Calculated properties

Formula; Space group; Case; Theory; Result
Ca₂PdH₄; I4/mmm, #139; gap: own, wavelength: 589, thickness: 500; r2SCAN with independent particles and HSEsol's gap; "variation of the optical absorption onset with polarisation 1.73 eV; linear absorption coefficient at a wavelength of 589 nm 63.20 per μm; theoretical maximum solar cell efficiency for a film 500 nm thick 11.9 %; high-frequency dielectric constant ε∞ in the independent-particle approximation 10.92"
Ga₂SnSe₃; P6₃mc, #186; -; r2SCAN+rVV10 with independent particles and HSE06's gap; "variation of the optical absorption onset with polarisation 1.16 eV; high-frequency dielectric constant ε∞ in the independent-particle approximation 7.69; theoretical maximum solar cell efficiency for a film 500 nm thick 19.0 %; linear absorption coefficient at a wavelength of 589 nm 1.33 per μm"